First-principles data

r²SCAN+U predicts that the (110) surface of NbVF6 [P-1] (ending in F over F and F) has a filled surface states above valence top of 0.12 eV and a tensile surface stress averaged over directions of 0.0 N/m. r2SCAN gives the (10-14) facet of NASICON-type AgSn2(PO4)3 (top layer O, then O and Sn) a filled surface states above valence top of 0.60 eV, an empty surface states below conduction bottom of 0.79 eV and a tensile surface stress averaged over directions of 1.4 N/m. r2SCAN predicts that the (10-10) facet of Ba5In2Al2IrO13Cl [P6_3/mmc] (top layer Ba4Al2O3Cl, then 2 O) has a filled surface states above valence top of 0.29 eV and a tensile surface stress averaged over directions of 0.4 N/m. r²SCAN+U predicts that the (10-4) facet of vanadium(IV) carbonate [P2_1/c] (top layer O, then O and O) has a filled surface states above valence top of 0.40 eV and a tensile surface stress averaged over directions of -0.5 N/m. r2SCAN gives the (0001) facet of strontium orthoborate [R-3c] (top layer BO3, then 3 Sr) a filled surface states above valence top of 0.28 eV and a tensile surface stress averaged over directions of -0.2 N/m. r2SCAN predicts that the (111) facet of Ba2SnS3F2 [Pnma] (top layer 2 S, then a half-occupied layer of Sn, a half-occupied layer of S and Sn) has a filled surface states above valence top of 0.84 eV, an empty surface states below conduction bottom of 0.37 eV and a tensile surface stress averaged over directions of 0.4 N/m. r2SCAN gives the (10-14) facet of strontium nitride bromide [R-3m] (top layer Sr, then NBr) a filled surface states above valence top of 0.11 eV, an empty surface states below conduction bottom of 0.29 eV and a tensile surface stress averaged over directions of 1.0 N/m. r2SCAN gives the (001) facet of orthorhombic perovskite scandium orthoaluminate (top layer 2 O, then O) a filled surface states above valence top of 0.31 eV, an empty surface states below conduction bottom of 0.68 eV and a tensile surface stress averaged over directions of 3.7 N/m. r2SCAN predicts that the (10-14) facet of smithsonite (zinc(II) carbonate) (top layer O, then ZnCO) has a filled surface states above valence top of 0.35 eV and a tensile surface stress averaged over directions of 1.9 N/m. r²SCAN+U gives the (10-14) surface of CaFe2Sb2(PO4)6 [R-3] (ending in half a plane of O over 2 O and FeSb) a filled surface states above valence top of 0.44 eV, an empty surface states below conduction bottom of 1.93 eV and a tensile surface stress averaged over directions of -0.2 N/m. r2SCAN gives the (100) facet of RbLaF4 [Pnma] (top layer a half-occupied layer of F, then F) a filled surface states above valence top of 0.36 eV, an empty surface states below conduction bottom of 0.17 eV and a tensile surface stress averaged over directions of 0.6 N/m. r²SCAN+U gives the (110) facet of cubic rubidium nickel trifluoride [Pm-3m] (top layer a half-occupied layer of F, then RbNiF) a filled surface states above valence top of 0.60 eV, an empty surface states below conduction bottom of 0.17 eV and a tensile surface stress averaged over directions of 0.0 N/m.